Q: What does r2SCAN+rVV10 give for Zn$_{3}$In$_{2}$Se$_{6}$ [R3, No. 146] (at 300 K)?
A: The median free path of the heat carriers is 110 nm, the median phonon group velocity (heat-carrying modes) is 1.8 km/s and the τ$_{median}$ of heat-conducting phonons is 46 ps.

Task: estimate the optB88-vdW result for Ag2InBS4 [I-4] (remark: doubtful: it includes the strain energy of another functional's geometry).
Answer: enthalpy of formation -0.45 eV atom⁻¹

Task: estimate the r²SCAN result for VMoMnFeAl [R3m, No. 160].
Answer: number of electrons in occupied 3d states per V atom 3.9, centroid of the occupied V 3d PDOS (E$_{F}$ = 0) -2.15 eV, number of electrons in occupied 4d states per Mo atom 5.5, centroid of the occupied Mo 4d PDOS (E$_{F}$ = 0) -2.62 eV, number of electrons in occupied 3d states per Mn atom 5.6 and centroid of the occupied Mn 3d PDOS (E$_{F}$ = 0) -3.03 eV

Q: What does r²SCAN give for Ti$_{8}$Sn$_{4}$ON$_{3}$ [P$\bar{3}$m1, No. 164]?
A: The closest Ti–N contact distance is 2.10 angstrom, the closest Ti–O contact distance is 2.12 angstrom and the closest Ti–Sn contact distance is 2.90 angstrom.

Q: What does HSE give for PbNb$_{2}$O$_{6}$ (lead metaniobate) [Pmma, No. 51]?
A: The calculated minimum direct band gap is 3.653 eV.

Q: What does r²SCAN give for Ca5La [P4/mmm]?
A: The interband part of Im ε(ω) at a photon energy of 3 eV is 2.6 and the interband part of Im ε(ω) at a photon energy of 5 eV is 2.2.

Task: estimate the r²SCAN result for RhB (rhodium monoboride) [P6$_{3}$/mmc, No. 194].
Answer: D$_{calc}$ 9.35 g/cm3, formation energy with respect to competing phases -64 meV per atom, crystal binding energy relative to isolated atoms 6.25 eV atom⁻¹ and DOS at the Fermi level 0.13 per eV per atom

Task: estimate the r²SCAN result for Ag$_{9}$In$_{2}$Ga [P4/mmm, No. 123].
Answer: interband part of Im ε(ω) at a photon energy of 3 eV 6.1 and interband part of Im ε(ω) at a photon energy of 5 eV 3.5

Task: estimate the r2SCAN with HSE06 band edges result for a Li-on-Ca substitution in anorthite (CAS2) [P$\bar{1}$, No. 2] (site 2i at 0.19 0.08 0.08) (remark: further charges may be stable).
Answer: ZPL (e⁻ capture at q = 0) 4.87 eV, reorganisation energy λ for electron capture by a centre of charge 0 1.69 eV, average phonon energy ⟨ħω⟩ for electron trapping at a defect of charge 0 75 meV, lower limit of the Huang-Rhys parameter for electron capture at q = 0 22.5, classical barrier for nonradiative electron capture in the 0 charge state 1.50 eV and PL peak position for radiative electron capture by the 0 charge state 3.18 eV

Task: estimate the r2SCAN+rVV10 result for CaZn(TeO$_{3}$)$_{2}$ [C2/c, No. 15].
Answer: √⟨u_a²⟩ of Te at 298 K 0.102 angstrom, b-axis RMS displacement of Te at 298 K 0.117 angstrom, 298 K rms displacement ⟨u_c²⟩^(1/2) of tellurium atoms 0.113 angstrom, √⟨u_a²⟩ of O at 298 K 0.148 angstrom, b-axis RMS displacement of O at 298 K 0.153 angstrom and 298 K rms displacement ⟨u_c²⟩^(1/2) of oxygen atoms 0.126 angstrom

Q: What does r²SCAN give for Y$_{3}$ScS$_{6}$ [R$\bar{3}$, No. 148] (at 300 K)?
A: The third-order force as a percentage of the second-order force for classical thermal displacements is 18, the 4ph percentage of the scattering rate of heat-carrying modes is 4 and the percentage contribution of tunneling to thermal conductivity is 6.

Task: estimate the r2SCAN shifted to the HSE06 gap result for Ba$_{2}$YO$_{3}$Br [P4/nmm, No. 129].
Answer: long-wavelength limit of the optical refractive index n$_{∞}$ 1.90, optical permittivity ε$_{opt}$ 3.59, optical constant n at 589 nm 1.93, birefringence in the long-wavelength limit 0.037, birefringence at a wavelength of 589 nm 0.040 and Abbe's number 39

Task: estimate the r²SCAN result for LiAlF4 [P21/c].
Answer: n-type DOS effective mass 0.61 m0, effective density of states in the conduction band at 300 K 1.2e+19 cm^-3, CB1–CB2 separation 3.98 eV, effective mass of holes 3.8 m0, hole density-of-states effective mass 7.7 m0 and N$_{v}$ at 300 K 5.3e+20 cm^-3

Task: estimate the r²SCAN result for Pd$_{6}$Ga$_{2}$Sb [P$\bar{6}$2m, No. 189].
Answer: ⟨V$_{Bader}$⟩(Pd) 16.9 Å³, ⟨V$_{Bader}$⟩(Ga) 12.5 Å³ and ⟨V$_{Bader}$⟩(Sb) 16.1 Å³

Q: What does r²SCAN give for Ba$_{2}$AlTaO$_{6}$ (barium aluminum tantalate) [Fm$\bar{3}$m, No. 225] (at 600 K)?
A: The lattice contribution to the thermal conductivity is 4.2 W/(m·K), the lattice thermal conductivity κ$_{pure}$ of isotopically pure material is 4.2 W/(m·K), the lattice contribution to the thermal conductivity with 100 nm grains is 3.3 W/(m·K), the lattice heat diffusivity is 1.4 mm²/s, the ρc_v is 3.06 MJ/(m³ K) and the heat-capacity-weighted anharmonic linewidth (% of frequency) is 4.2.

Task: estimate the DD-r2SCANH result for AlBO$_{3}$ (aluminum orthoborate) [I$\bar{4}$m2, No. 119].
Answer: calculated electronic band gap 9.91 eV